Calculated properties

double perovskite Ba2MgTeO6
functional: r2SCAN+rVV10
cell volume V (40 atoms): 532.8 Å³

NaCd2AlTe4 in I-42m
functional: r²SCAN
cell volume V: 553.2 Å³
number of atoms in the cell: 16
volume per atom: 34.58 Å³

SrLaZn2Ga2 in P-3m1
functional: SevenNet-l3i5 (machine-learned potential)
cell volume V: 147.8 Å³
number of formula units Z: 1

TlAuCl4 in I4/mcm
functional: r2SCAN+rVV10
cell volume V (24 atoms): 686.4 Å³

Nb7B6C3 in Cmmm
functional: r²SCAN
cell volume V: 337.6 Å³
number of atoms in the cell: 32
volume per atom: 10.55 Å³

InAl3Sb4 in R3m
functional: HSE06
cell volume V (hexagonal axes, 24 atoms): 736.8 Å³

H6SeSBr2 in R3m
functional: LDA
remark: doubtful: it relaxed to a cell whose proportions differ from the given one's by over 8%
cell volume V (hexagonal axes): 428.9 Å³
number of atoms in the cell: 30

Mg2Zn2SnSiO8 in C2/m
functional: SevenNet-l3i5 (machine-learned potential)
cell volume V: 306.8 Å³
number of formula units Z: 2

ThPdSn in F-43m
functional: AM05
cell volume V: 302.0 Å³
number of formula units Z: 4
volume per atom: 25.17 Å³

Ca5MgCl12 in C2/m
functional: r2SCAN+rVV10
cell volume V: 955.1 Å³
number of atoms in the cell: 36

CsSmCdSe3 in Cmcm
functional: r²SCAN
cell volume V (Z = 4): 791.3 Å³
volume per atom: 32.97 Å³

TaNbW4Mo2 in P-4m2
functional: r²SCAN
cell volume V: 130.3 Å³
number of formula units Z: 1